crystal; space group; theory; result
trigonal W2NbS2Se4; P3m1, #156; BEEF-vdW; volume of the unit cell (Z = 1) 200.3 Å³
Sr2MnMoO6; I4/m; r2SCAN+U; "volume of the unit cell (Z = 2) 256.0 Å³; volume per atom 12.80 Å³"
cubic PtYSb; F-43m, #216; B3LYP; "volume of the unit cell 296.0 Å³; number of formula units Z 4"
zinc-blende SrO; F-43m; GGA-PBEsol; "volume of the unit cell 171.3 Å³; number of atoms in the cell 8"
TiSi3O8; R3m; GGA-PBEsol; "volume of the unit cell (hexagonal axes, 36 atoms) 673.7 Å³; volume per atom 18.71 Å³"
D022 NbAl3; I4/mmm; LAK; "volume of the unit cell (Z = 2) 128.0 Å³; volume per atom 16.00 Å³"
trigonal Mo4CoS8; P3m1, #156; GGA-PBEsol; "volume of the unit cell 218.0 Å³; number of atoms in the cell 13"
orthorhombic Ni3YSi2; Cmmm, #65; GGA-PBEsol; "volume of the unit cell (Z = 2) 160.6 Å³; volume per atom 13.39 Å³"
Pb3HfZr2O9; Cmmm; r²SCAN; volume of the unit cell (30 atoms) 428.7 Å³
orthorhombic TaGe; Immm, #71; r²SCAN; "volume of the unit cell (Z = 4) 138.9 Å³; volume per atom 17.36 Å³"
Cd2HgZnSe4; Cm; PET-OMat-S (machine-learned potential); "volume of the unit cell 455.2 Å³; number of formula units Z 2; volume per atom 28.45 Å³"
trigonal Sn2NbSc3C2; P3m1, #156; r²SCAN; volume of the unit cell (Z = 1) 139.3 Å³
Tb2Cd7; P-3m1; r²SCAN; "volume of the unit cell (9 atoms) 204.4 Å³; volume per atom 22.71 Å³"
tetragonal Rh2FeO4; I41/amd, #141; PBE+U; "volume of the unit cell 326.2 Å³; number of atoms in the cell 28"
monoclinic Al3Ir2La2; C2/m, #12; r²SCAN; "volume of the unit cell 293.4 Å³; number of atoms in the cell 14"
tetragonal Zn4MgTe5; I-4, #82; r2SCAN+rVV10; "volume of the unit cell 582.2 Å³; number of formula units Z 2"
monoclinic Rh2CoLa8; C2/m, #12; r²SCAN; "volume of the unit cell 693.4 Å³; number of atoms in the cell 22"
triclinic Ga2Al3NP4; P1, #1; GGA-PBEsol; "volume of the unit cell 178.7 Å³; number of formula units Z 1"
triclinic C16H12N2O4S; P-1, #2; r2SCAN+rVV10; "volume of the unit cell 674.8 Å³; number of atoms in the cell 70"
hexagonal VBaLiO4; P63, #173; r²SCAN; volume of the unit cell (Z = 2) 215.0 Å³
cubic NbN; -; MACE-MPA-0 (a learned potential that was trained on PBE), at its own relaxed structure and not DFT's; volume of the unit cell (8 atoms) 88.16 Å³
trigonal AgZr2B3; P-3m1, #164; r²SCAN; volume of the unit cell (24 atoms) 304.6 Å³
monoclinic AuAg2Pd3O6; P2/m, #10; TM; "volume of the unit cell 164.4 Å³; number of formula units Z 1; volume per atom 13.70 Å³"
orthorhombic PbSnIr2; Amm2, #38; MACE-MPA-0 (machine-learned potential); volume of the unit cell (Z = 2) 166.6 Å³
RuCuAl4; I422; WC; "volume of the unit cell 182.1 Å³; number of formula units Z 2"
monoclinic Ga8YGd7O24; Cm, #8; r²SCAN; "volume of the unit cell (Z = 2) 895.2 Å³; volume per atom 11.19 Å³"
trigonal PbMg2H6; P-31m, #162; r²SCAN; volume of the unit cell (9 atoms) 112.8 Å³
monoclinic Al2GaInO6; C2/c, #15; HSE; "volume of the unit cell 464.0 Å³; number of atoms in the cell 40; volume per atom 11.60 Å³"
rhombohedral KB2AsO6; R-3, #148; r²SCAN; volume of the unit cell (hexagonal axes, 30 atoms) 344.2 Å³
trigonal Mo2C; P-31m, #162; GGA-PBE; volume of the unit cell (9 atoms) 113.0 Å³
cubic Ta; Fm-3m, #225; r²SCAN; volume of the unit cell (4 atoms) 74.83 Å³
La2MnAlO6; P4/mmm; r²SCAN; "volume of the unit cell 113.7 Å³; number of formula units Z 1"